{"formula": "MgC2S2O6F6", "sg": "R-3", "xc": "r2SCAN+rVV10", "elastic stiffness constant C11 [GPa]": 39.6, "elastic stiffness constant C12 [GPa]": -1.6, "elastic stiffness constant C13 [GPa]": 9.4, "elastic stiffness constant C33 [GPa]": 42.5, "elastic stiffness constant C44 [GPa]": 9.7, "elastic stiffness constant C14 [GPa]": 0.6}